Calculated properties

According to PBE+U, Cd4Pd2Gd (P4_2/mnm) (remark: another spin order may be lower) has a magnetic moment per formula unit of 7.22 μB. According to r2SCAN+rVV10, Re2OBr8 (P-1) has a magnetic moment per formula unit of 0.00 μB.